Computed values

Crystal & Space group & Case & Method & Calculated E$_{g}$^QP (G₀W₀) [eV] \\
\hline
α-strontium metasilicate & - & against: Si & G0W0 from r2SCAN & 7.85 \\
Cd$_{4}$Te$_{3}$Se & I$\bar{4}$2m, No. 121 & - & G0W0 from r2SCAN & 1.66 \\
Mg5HgO6 & C2/m & - & G0W0 from r2SCAN & 3.93 \\